{"compound": "MgZr2Ti", "space_group": "P4/mmm", "method": "PBEsol", "volume of the conventional unit cell (4 atoms) [Å³]": 83.61}
{"compound": "hcp Ru", "space_group": "P63/mmc", "method": "PBEsol", "volume of the conventional unit cell [Å³]": 26.63, "number of atoms in the cell": 2}